With r²SCAN, we obtain for Ag1 Au1 Pd1 (I4mm) a cell volume V (6 atoms) of 98.88 Å³.

Calculations on Au2 Cu1 Sc3 (P4/mmm) with r²SCAN yield a cell volume V (Z = 1) of 111.5 Å³ and a volume per atom of 18.58 Å³.

With r²SCAN+rVV10, we obtain for Cd1 Mg3 Th2 (P6₃/mmc) a cell volume V (12 atoms) of 305.5 Å³.

Calculations on In4As3Bi (P-43m) with GAM yield a cell volume V (Z = 1) of 272.2 Å³.

Calculations on ScNbS4 (P2/c) with r²SCAN+SOC yield a cell volume V (12 atoms) of 244.8 Å³ and a volume per atom of 20.40 Å³.

With r²SCAN, we obtain for ABW-type CsAlSiO₄ a cell volume V (Z = 4) of 458.9 Å³.

With r²SCAN+rVV10, we obtain for Ba2 Ga1 Mn1 S5 (Cmc2₁) a cell volume V of 876.2 Å³, a number of formula units Z of 4 and a volume per atom of 24.34 Å³.

Calculations on CaVNiAs2 (I-4m2) with r²SCAN yield a cell volume V of 183.9 Å³ and a number of atoms in the cell of 10.

Calculations on In2 N1 P1 (P3m1) with GGA-PBEsol yield a cell volume V of 80.53 Å³ and a number of formula units Z of 1.

Calculations on Sn1 Te3 (P4/nmm) with r²SCAN yield a cell volume V of 257.8 Å³, a number of atoms in the cell of 8 and a volume per atom of 32.22 Å³.

Calculations on Fe1 Ga2 Te4 (P4̄2m) with MACE-MPA-0 (machine-learned potential) yield a cell volume V of 218.7 Å³ and a number of formula units Z of 1.

Calculations on H1 I1 Sr1 (P4/nmm) with HSEsol yield a cell volume V (6 atoms) of 153.1 Å³.

With HSE, we obtain for Hf7 O16 Sr2 (R3̄) a cell volume V (hexagonal axes, 75 atoms) of 939.0 Å³.

With vdW-DF3-opt2, we obtain for Hf1 Na2 O6 W1 (R3̄) a cell volume V (hexagonal axes, Z = 3) of 359.9 Å³.

With PET-OMat-S (machine-learned potential), we obtain for HP-Bi₂O₃ (P31c) a cell volume V of 335.2 Å³ and a number of formula units Z of 4.

With PET-MAD-S 1.6 (machine-learned potential), we obtain for B1 AgBr a cell volume V of 194.6 Å³ and a number of formula units Z of 4.